Computed values

Q: What does r2SCAN+rVV10 give for BiO(NO3) (bismuthyl nitrate) (Pcca)?
A: The effective mass of electrons is 1.60 mₑ.

Task: estimate the r2SCAN+rVV10 result for CuCaK2Cl5 (Cmc2_1).
Answer: effective mass of electrons 0.45 mₑ

Task: estimate the r2SCAN+rVV10 result for U2AgNa3Te6 (C2/m).
Answer: effective mass of electrons 2.70 mₑ

Q: What does r2SCAN+rVV10 give for PuLa2Rb3Te6 (C2/m)?
A: The effective mass of electrons is 21.00 mₑ.

Task: estimate the DFT-r2SCAN result for ZnTlRbF6 (P312).
Answer: effective mass of electrons 0.90 mₑ

Task: estimate the r2SCAN+U result for AlFeMgO4 (P4_122).
Answer: effective mass of electrons 24.00 mₑ

Q: What does DFT-r2SCAN give for arsenopyrite-type FeAsSe?
A: The effective mass of electrons is 2.90 mₑ.

Q: What does r2SCAN+rVV10 give for Ir2IBr5 (P1)?
A: The effective mass of electrons is 0.97 mₑ.

Q: What does r2SCAN+rVV10 give for C10S2Cl6 (Pc)?
A: The effective mass of electrons is 4.90 mₑ.

Task: estimate the DFT-r2SCAN result for cubic NpP2O7.
Answer: effective mass of electrons 5.60 mₑ

Task: estimate the v2-sregTM result for AlWO4 (C2/m) (under biaxial strain of -1.2% in the (001) plane) (remark: doubtful).
Answer: effective mass of electrons 3.30 mₑ

Task: estimate the DFT-r2SCAN result for KBC4N4 (I4_1/a).
Answer: effective mass of electrons 19.00 mₑ